Ni2Cu3 (P-3m1, trigonal) by GGA-PBEsol -> DOS near EF (about ±0.2 eV) 1.221 states/eV per atom, direction-averaged ωp 3.416 eV, free-carrier plasma energy in the ab plane 2.688 eV, Drude plasma frequency for light polarized along c 4.534 eV, direction-averaged ρλ 12.39 10⁻¹⁶ Ω m², ρλ perpendicular to the c-axis 13.63 10⁻¹⁶ Ω m²
Ni3S (Cmcm, orthorhombic), (001) biaxial strain, ε = +3% by LDA -> DOS near EF (about ±0.2 eV) 1.075 states/eV per atom
TiNbAl2 (P4/mmm, tetragonal) by HSE06 -> DOS near EF (about ±0.2 eV) 0.423 states/eV per atom, Fermi-surface average of vF 6.342 10⁵ m/s
Zr2VN3 (Immm, orthorhombic) by AM05 -> DOS near EF (about ±0.2 eV) 0.544 states/eV per atom, spin polarization P close to the Fermi level 29.70 %, maximum site-projected spin moment 1.243 μ_B